First-principles data

Task: estimate the r²SCAN + SOC result for colusite-type Cu13TiSb3S16.
Answer: ΔSO 0.058 eV, spin-orbit-induced spin splitting in the valence band 0.00 meV and spin splitting ΔCB 0.00 meV

Q: What does r²SCAN + SOC give for Fr4TiSe4 (I-42m, no. 121)?
A: The ΔSO is 0.31 eV, the spin-orbit-induced spin splitting in the valence band is 6 meV, the spin-splitting parameter α of the valence band is 0.11 eV Å, the spin splitting ΔCB is 2 meV and the conduction band spin splitting parameter αc is 0.05 eV Å.

Q: What does r²SCAN + SOC give for CsK2Bi (Fm-3m, no. 225)?
A: The ΔSO is 1.51 eV, the spin-orbit-induced spin splitting in the valence band is 0.00 meV, the spin-splitting parameter α of the valence band is 0.00 eV Å, the spin splitting ΔCB is 0.00 meV and the conduction band spin splitting parameter αc is 0.00 eV Å.

Task: estimate the r²SCAN + SOC result for ZnGeAsP (Cc).
Answer: ΔSO 0.19 eV, spin-orbit-induced spin splitting in the valence band 0.00 meV, spin-splitting parameter α of the valence band 0.33 eV Å, spin splitting ΔCB 0.00 meV and conduction band spin splitting parameter αc 0.24 eV Å

Task: estimate the r²SCAN + SOC result for BaSrInNbO6 (F-43m).
Answer: ΔSO 0.018 eV, spin-orbit-induced spin splitting in the valence band 0.00 meV and spin splitting ΔCB 0.00 meV

Q: What does r²SCAN + SOC give for TaRhGe (F-43m, no. 216)?
A: The ΔSO is 0.057 eV, the spin-orbit-induced spin splitting in the valence band is 170 meV, the spin splitting ΔCB is 0.00 meV and the conduction band spin splitting parameter αc is 0.07 eV Å.

Q: What does r²SCAN + SOC give for CaMg2SbN (P4/mmm)?
A: The ΔSO is 0.44 eV, the spin-orbit-induced spin splitting in the valence band is 0.00 meV, the spin-splitting parameter α of the valence band is 0.00 eV Å, the spin splitting ΔCB is 0.00 meV and the conduction band spin splitting parameter αc is 0.00 eV Å.

Task: estimate the r²SCAN + SOC result for NaMg2InSe4 (I-42m, no. 121).
Answer: ΔSO 0.35 eV, spin-orbit-induced spin splitting in the valence band 0.00 meV, spin-splitting parameter α of the valence band 0.05 eV Å and spin splitting ΔCB 0.00 meV